First-principles data

Crystal & Symmetry & Method & Result & measured \\
\hline
orthorhombic InLa$_{2}$Si & Amm2 & r²SCAN & net magnetization 0.10 T; DOS spin polarization at E$_{F}$ 31 % & - \\
Y2Pd9Cu & P4/mmm & r²SCAN & net magnetization 0.020 T; DOS spin polarization at E$_{F}$ -6 % & - \\
orthorhombic TiEu$_{2}$SbO$_{7}$ & Ima2 & r²SCAN & net magnetization 1.07 T; DOS spin polarization at E$_{F}$ 100 % & - \\
orthorhombic Ni$_{2}$Sc$_{6}$Sb & Immm & r²SCAN & net magnetization 0.045 T; DOS spin polarization at E$_{F}$ 23 % & - \\
Na2TcO4 & Fd-3m & r²SCAN & net magnetization 0.13 T; DOS spin polarization at E$_{F}$ 100 % & - \\
cubic WCu$_{3}$Se$_{4}$ & P$\bar{4}$3m & r²SCAN & net magnetization 0.065 T; DOS spin polarization at E$_{F}$ 98 % & - \\
rhombohedral ZnCo$_{3}$Hf$_{2}$ & R$\bar{3}$m & r²SCAN & net magnetization 0.45 T; DOS spin polarization at E$_{F}$ -35 % & - \\
NaEuMo2O8 & I-4 & r²SCAN & net magnetization 0.45 T & - \\
Ca2CrO4Cl & Pbcm & r2SCAN+U & net magnetization 0.096 T & - \\
rhombohedral GaCo$_{8}$Fe$_{4}$Ge$_{3}$ & R$\bar{3}$m & r²SCAN & net magnetization 1.45 T; DOS spin polarization at E$_{F}$ 100 % & - \\
rhombohedral FeMn$_{3}$Na$_{3}$S$_{8}$ & R$\bar{3}$m & r²SCAN & net magnetization 0.25 T; DOS spin polarization at E$_{F}$ 67 % & - \\
ZrIrP & P-62m & r²SCAN & net magnetization 0.032 T; DOS spin polarization at E$_{F}$ -30 % & - \\
rhombohedral Co$_{6}$Nb$_{3}$Ta$_{4}$ & R$\bar{3}$m & r²SCAN & net magnetization 0.068 T; DOS spin polarization at E$_{F}$ -6 % & - \\
Th2Ni17-type Fe$_{17}$Y$_{2}$ & - & r²SCAN & net magnetization 1.91 T; DOS spin polarization at E$_{F}$ -50 % & saturation magnetisation 0.84 T (Th2Ni17 type, 298 K) \\
CrMnO6Y & P-31c, #163 & r2SCAN+U & net magnetization 0.46 T & - \\
monoclinic AgPd$_{2}$Y$_{8}$ & C2/m & r²SCAN & net magnetization 0.019 T; DOS spin polarization at E$_{F}$ -7 % & - \\
Sr2BiMnSe5 & Cmc21 & r2SCAN+rVV10 & net magnetization 0.19 T; DOS spin polarization at E$_{F}$ 100 % & - \\
EuUO4 & R-3m & r²SCAN & net magnetization 1.03 T; DOS spin polarization at E$_{F}$ 100 % & - \\
rhombohedral MnCuAg$_{2}$Cl$_{6}$ & R3 & r2SCAN+U+rVV10 & net magnetization 0.21 T; DOS spin polarization at E$_{F}$ 97 % & - \\
trigonal PuLiCsBr$_{6}$ & P$\bar{3}$1c & r2SCAN+U & net magnetization 0.13 T & - \\
Gd3OsO7 & Amm2 & r²SCAN & net magnetization 0.56 T & - \\
tetragonal MnLi$_{4}$Cl$_{6}$F & I$\bar{4}$m2 & r2SCAN+U & net magnetization 0.18 T & - \\
orthorhombic FeMn$_{7}$Ca$_{6}$Sr$_{2}$O$_{24}$ & Amm2 & r2SCAN+U & net magnetization 0.20 T; DOS spin polarization at E$_{F}$ 0.0 % & - \\
rhombohedral UBe$_{2}$Ba$_{2}$O$_{6}$ & R$\bar{3}$m & r2SCAN+U & net magnetization 0.14 T & - \\